compound  space group  case  functional  remark  result  experiment
SrLaVO4  I4mm  -  r²SCAN+U and HSE06  -  peak electromechanical coupling k² of the shear thickness mode 1.4 %; largest thin-film piezoelectric coefficient e31,f 0.63 C/m²; maximum harvesting FOM (e31,f)²/(ε_0ε_r) 1.7 GPa  -
Zr6Pt7Al16  Fm-3m  -  r2SCAN meta-GGA  -  λ 0.53; share of the total EPC constant due to the three lowest-frequency phonon branches 23 %; superconducting Tc 1.3 K; Tc (anisotropic) 1.8 K; McMillan Tc 1.5 K; Tc (Allen-Dynes) 1.6 K  -
CoNi2AuAl4  R-3m  -  r2SCAN meta-GGA  -  electric field gradient asymmetry η at the cobalt nucleus 0.00; Vzz at the Ni nucleus 1.00 ×10²¹ V/m²; electric field gradient asymmetry η at the nickel nucleus 0.00  -
O3-NaVS2  -  -  r2SCAN meta-GGA  -  magnitude of e²qQ/h at the V site 6.88 MHz; highest nuclear quadrupole resonance frequency of vanadium 1.44 MHz; Vzz at the S nucleus -2.03 ×10²¹ V/m²; electric field gradient asymmetry η at the sulfur nucleus 0.40; magnitude of e²qQ/h at the S site 3.40 MHz; highest nuclear quadrupole resonance frequency of sulfur 1.74 MHz  -
BaZn4Sn3  P4/mmm  -  r2SCAN meta-GGA  -  ρλ product along the least favorable axis 30.7 ×10⁻¹⁶ Ω m²  -
Ca2MgNi3Ge4  P-4m2  -  r2SCAN meta-GGA  -  ρλ product along the least favorable axis 20.2 ×10⁻¹⁶ Ω m²  -
RuIr  Pmma  -  r2SCAN meta-GGA  metallic, and in good metals electrons carry most of the heat  electronic part of the thermal conductivity at room temperature derived from the electrical resistivity via the W–F law 90 W m-1 K-1; B/G 2.07; longitudinal sound velocity 5.81 km/s; vt 3.15 km/s; average sound velocity 3.52 km/s; T_Debye 436 K; κL,min 1.2 W m-1 K-1  -
TlBiCdTe3  P21/m  -  r²SCAN+rVV10  -  distance between the nearest cadmium and tellurium atoms 2.82 Å; distance between the nearest bismuth and tellurium atoms 2.98 Å; distance between the nearest thallium and tellurium atoms 3.38 Å  -
amorphous 55HfO2-45SiO2 (mol%)  -  -  r2SCAN meta-GGA  a learned potential made the glass  ε(0) 9.878  -
Mn2RhIr  P4/mmm  -  r2SCAN meta-GGA  -  net magnetization 0.0 μB per atom  -
Cr2RhIr  Pmm2  -  r2SCAN meta-GGA  -  C11 388 GPa; C12 86.3 GPa; C13 128 GPa; C22 406 GPa; C23 112 GPa; C33 388 GPa  -
K3(SeO4)F  I4/mcm  -  r2SCAN meta-GGA  -  isochoric specific heat capacity (298 K) 0.664 J/g·K  -
Zr4RuPd  P4/mmm  -  DFT (PBEsol)  -  calculated VBM–CBM gap 0.0 eV  -
CoMnO3  R3  at the lattice parameters of CoNbO3  DFT (PBEsol)  -  nearest-neighbor distance averaged over all atoms 1.981 Å; average distance from the Mn site to its 6 nearest neighbors 1.984 Å  -
SrPd4O8  R-3m  -  PBEsol+U  -  largest ωLO among the polar modes 603 cm⁻¹  -
NiRu2Al3  Pmma  -  r2SCAN meta-GGA  -  transport spin polarisation Pt (negative for minority spin) 0.00 %; minimum plasma frequency over all directions 3.80 eV; largest plasma energy ħω_p along any direction 5.03 eV; ρλ product 16.2 10⁻¹⁶ Ω m²; resistivity × electron MFP, best axis 12.4 10⁻¹⁶ Ω m²; ρλ figure of merit along the least favorable axis 20.5 10⁻¹⁶ Ω m²  -
Tutton's salt Rb2Fe(SO4)2·6H2O  -  -  r²SCAN+U  -  E_hull 0.0 meV/atom; calculated density 2.54 g/cm3  density = 2.516 g/cm³
SrMg2Au2In  P-3m1  -  r2SCAN meta-GGA  -  ρλ product along the least favorable axis 26.6 ×10⁻¹⁶ Ω m²  -
CuAlI4  I-4  -  HSE06 hybrid DFT  -  net magnetization 0.0 μB per atom  -
HfRh2Zn  P4/mmm  -  HSE06 hybrid DFT  -  lowest optical phonon frequency at Γ (imaginary shown as negative) 127.7 cm⁻¹  -
FrWCl7  P-1  -  r2SCAN meta-GGA  -  calculated density 4.01 g/cm3; energy relative to the most stable decomposition products 18 meV/atom  -
Mo3Ir  Pm-3n  -  r2SCAN meta-GGA  -  cell volume per atom 15 Å^3/atom  -
Cu2MgSnTe4  I-42m  tin antisite on the magnesium site, growth conditions most conducive to defect formation  r²SCAN+rVV10 with HSE06 band edges  further charges may be stable  defect formation energy ΔHD,q (q = +2, EF = EV) 0.11 eV; defect formation energy ΔHD,q (q = +1, EF = EV) 0.40 eV; defect formation energy ΔHD,q (q = 0, EF = EV) 0.95 eV  -
Sr2Sb  I4/mmm  -  r²SCAN+rVV10  -  calculated VBM–CBM gap 0.0 eV  -